Computed values

crystal; space group; functional; result
Ir2Mo4N3; P63/mmc; r²SCAN; "unit cell volume 208.6 Å³; number of formula units Z 2; volume per atom 11.59 Å³"
Ga₃SbAs₂; Cmc2₁, #36; r2SCAN+rVV10; unit cell volume (24 atoms) 583.9 Å³
VNbS₄; Cmmm, #65; PBEsol; "unit cell volume (12 atoms) 218.8 Å³; volume per atom 18.23 Å³"
Cr4CoRh; F-43m; MS-B86bl; unit cell volume (Z = 4) 278.2 Å³